DFT results

EuCu2Sn2 (C2/m), 151Eu Mössbauer spectrum
functional: r2SCAN meta-GGA
Eu isomer shift δ (vs. EuF3): -10.0 mm/s
Eu quadrupole coupling constant: 7.21 mm/s
zz component of the Eu electric-field-gradient tensor in its principal axis system: 5.73 ×10²¹ V/m²
EFG asymmetry parameter η at the Eu site: 0.87

EuPaAs2 (R-3m), 151Eu Mössbauer spectrum
functional: r2SCAN+rVV10
Eu isomer shift δ (vs. EuF3): -8.8 mm/s
Eu quadrupole coupling constant: -2.99 mm/s
zz component of the Eu electric-field-gradient tensor in its principal axis system: -2.38 ×10²¹ V/m²
EFG asymmetry parameter η at the Eu site: 0.00